DFT results

1. Mn2FeGe in F-43m: MACE-MPA-0 (machine-learned potential) Voigt-Reuss-Hill Poisson ratio ν<sub>VRH</sub> 0.282, speed of sound (longitudinal, polycrystalline) 5.264 km/s, transverse sound velocity v<sub>t</sub> of the polycrystalline aggregate 2.903 km/s, θ<sub>D</sub>^el 422.6 K
2. A15 V3Au in Pm-3n: WC Voigt-Reuss-Hill Poisson ratio ν<sub>VRH</sub> 0.348, speed of sound (longitudinal, polycrystalline) 5.448 km/s, transverse sound velocity v<sub>t</sub> of the polycrystalline aggregate 2.632 km/s, θ<sub>D</sub>^el 365.1 K
3. Co2Pd5Pt in I4/mmm: PBEsol Voigt-Reuss-Hill Poisson ratio ν<sub>VRH</sub> 0.325, speed of sound (longitudinal, polycrystalline) 5.076 km/s, transverse sound velocity v<sub>t</sub> of the polycrystalline aggregate 2.586 km/s, θ<sub>D</sub>^el 359.9 K